{"compound": "sodium bismuth sulfide", "space_group": "Fd-3m", "method": "r2SCAN, averaged at 300 K", "average hole effective mass [m0]": 1.80}
{"compound": "YInN2", "space_group": "R-3m", "method": "PBE", "lowest zone-centre optic mode frequency (negative when imaginary) [1/cm]": 101.8}
{"compound": "La8Sb7", "space_group": "Fm-3m", "method": "r²SCAN", "maximum on-site magnetic moment [μB]": 0.05, "magnetization [T]": 0.03, "magnitude of the spin polarization at the Fermi level [%]": 21, "energy gain of the FM state over the most stable alternative spin configuration [meV per magnetic atom]": 3.2}
{"compound": "LaTeBr", "space_group": "Pnma", "method": "a learned potential, quasi-harmonic to first order, on a structure that the potential relaxed and DFT didn't", "coefficient of linear thermal expansion parallel to c at 300 K (machine learning force field) [ppm/°C]": 14.6}